- MnFe2O4 (Imma): spin-polarised G0W0@HSE06 separation between the conduction band edge and the lowest unoccupied d level in G₀W₀ starting from HSE06 0.00 eV
- cobalt aluminate (Fd-3m): spin-polarised G0W0@HSE06 separation between the conduction band edge and the lowest unoccupied d level in G₀W₀ starting from HSE06 0.51 eV